Zr$_5$CrSb$_2$ (I4/mcm) | r2SCAN | unsigned quadrupole coupling constant (QCC) of Sb: 166 MHz | Sb NQR frequency ν$_{NQR}$ (highest line): 44.2 MHz
Sr$_2$Pd$_2$Pt (Immm) | r2SCAN | unsigned quadrupole coupling constant (QCC) of Pd: 193 MHz | Pd NQR frequency ν$_{NQR}$ (highest line): 56.4 MHz
Sc3Co2ZnIn3 (P-6) | r2SCAN | unsigned quadrupole coupling constant (QCC) of Zn: 14.9 MHz | Zn NQR frequency ν$_{NQR}$ (highest line): 4.48 MHz | zz component of the In electric-field-gradient tensor in its principal axis system: 5.94 ×10²¹ V/m² | asymmetry parameter of the electric field gradient at In: 0.76 | unsigned quadrupole coupling constant (QCC) of In: 111 MHz | In NQR frequency ν$_{NQR}$ (highest line): 17.6 MHz
Mn2Al3Si (Fd-3m) | r2SCAN | unsigned quadrupole coupling constant (QCC) of Al: 9.70 MHz | Al NQR frequency ν$_{NQR}$ (highest line): 2.83 MHz | zz component of the Si electric-field-gradient tensor in its principal axis system: -5.65 ×10²¹ V/m² | asymmetry parameter of the electric field gradient at Si: 0.08
monoclinic K4CuAgAs2 (C2/m, #12) | r2SCAN+rVV10 | unsigned quadrupole coupling constant (QCC) of Cu: 44.9 MHz | Cu NQR frequency ν$_{NQR}$ (highest line): 22.5 MHz | zz component of the Ag electric-field-gradient tensor in its principal axis system: -21.3 ×10²¹ V/m² | asymmetry parameter of the electric field gradient at Ag: 0.15 | zz component of the As electric-field-gradient tensor in its principal axis system: 6.00 ×10²¹ V/m² | asymmetry parameter of the electric field gradient at As: 0.31
BaSr2Cu2 (P4/mbm) | r2SCAN | unsigned quadrupole coupling constant (QCC) of Sr: 33.6 MHz | Sr NQR frequency ν$_{NQR}$ (highest line): 5.59 MHz | zz component of the Cu electric-field-gradient tensor in its principal axis system: -2.12 ×10²¹ V/m² | asymmetry parameter of the electric field gradient at Cu: 0.25 | unsigned quadrupole coupling constant (QCC) of Cu: 11.3 MHz | Cu NQR frequency ν$_{NQR}$ (highest line): 5.70 MHz
PtCrGeO$_6$ (P4$_2$nm) | r2SCAN | unsigned quadrupole coupling constant (QCC) of Ge: 12.0 MHz | Ge NQR frequency ν$_{NQR}$ (highest line): 1.85 MHz
Li$_2$BaCd$_2$Ge$_2$ (R-3m) | r2SCAN | unsigned quadrupole coupling constant (QCC) of Ge: 16.6 MHz | Ge NQR frequency ν$_{NQR}$ (highest line): 2.77 MHz
Na3Sr2TaO6 (C2/m) | r2SCAN | unsigned quadrupole coupling constant (QCC) of Ta: 272 MHz | Ta NQR frequency ν$_{NQR}$ (highest line): 57.9 MHz
Ti$_2$CoAs (P2$_1$/m) | r2SCAN | unsigned quadrupole coupling constant (QCC) of As: 13.1 MHz | As NQR frequency ν$_{NQR}$ (highest line): 6.91 MHz
Mg$_4$NiBi (C2/c) | r2SCAN | unsigned quadrupole coupling constant (QCC) of Bi: 153 MHz | Bi NQR frequency ν$_{NQR}$ (highest line): 23.5 MHz
Sc$_3$O$_3$(AsO$_4$) (R3m) | r2SCAN | unsigned quadrupole coupling constant (QCC) of As: 39.0 MHz | As NQR frequency ν$_{NQR}$ (highest line): 19.5 MHz
NaTlTcCl6 (P-31c) | r2SCAN+rVV10 | unsigned quadrupole coupling constant (QCC) of Cl: 30.4 MHz | Cl NQR frequency ν$_{NQR}$ (highest line): 15.3 MHz
Mn$_3$AsO$_8$ (P6$_3$mc) | r2SCAN+U | unsigned quadrupole coupling constant (QCC) of As: 9.83 MHz | As NQR frequency ν$_{NQR}$ (highest line): 4.91 MHz
Ba2SrPt (Cmmm) | r2SCAN+rVV10 | unsigned quadrupole coupling constant (QCC) of Sr: 55.2 MHz | Sr NQR frequency ν$_{NQR}$ (highest line): 9.20 MHz
Rb$_2$Th(BO$_3$)$_2$ (R-3m) | r2SCAN | unsigned quadrupole coupling constant (QCC) of Th: 248 MHz | Th NQR frequency ν$_{NQR}$ (highest line): 74.5 MHz | zz component of the B electric-field-gradient tensor in its principal axis system: 2.66 ×10²¹ V/m² | asymmetry parameter of the electric field gradient at B: 0.00 | unsigned quadrupole coupling constant (QCC) of B: 2.61 MHz | B NQR frequency ν$_{NQR}$ (highest line): 1.31 MHz